First-principles data

C₃H₅CdNO₂S [P2₁2₁2₁] by HSE => electronic permittivity 3.33, refractive index 1.83, birefringence 0.107, reflectance below the gap 0.085, electronic polarisability 13.1 Å³ per formula unit
CaMn₃O₆ [P2₁/c] by r2SCAN+U => energy of formation -2.3 eV per atom